Calculated properties

1. MnAu3In (P2_1/m): HSE06 hybrid DFT (remark: other calculations of this phase find no net moment) magnetic moment per formula unit 4.52 μB
2. NbCo4Be2Si2 (P4/nmm): r2SCAN meta-GGA magnetic moment per formula unit 0.00 μB
3. SrGe3 (I4/mmm): r2SCAN meta-GGA magnetic moment per formula unit 0.00 μB
4. Na4Mn3FeO8 (P2/m): PBE+U (remark: another spin order may be lower) magnetic moment per formula unit 1.01 μB
5. LiSrIn4 (Cmcm): r2SCAN meta-GGA magnetic moment per formula unit 0.00 μB
6. AlGe3N5 (Cc): r2SCAN meta-GGA magnetic moment per formula unit 0.00 μB
7. FeSb (P63/mmc): DFT-LDA (remark: not the ground state) magnetic moment per formula unit 0.94 μB
8. K5Te3 (I4/mcm): DFT (PBE) magnetic moment per formula unit 1.00 μB
9. NiAs-type CrTe: DFT (PBEsol) magnetic moment per formula unit 3.46 μB
10. CeHf7O16 (P1): HSE06 hybrid DFT magnetic moment per formula unit 0.00 μB
11. CuCoPtNi (Pmmm): WC (remark: another spin order may be lower) magnetic moment per formula unit 2.73 μB
12. PtSnS3 (R-3): r2SCAN+rVV10 magnetic moment per formula unit 0.00 μB